## SnO2 (rutile, P42/mnm, 6 atoms per cell)
Measured results
unit cell volume: 71.44 Å³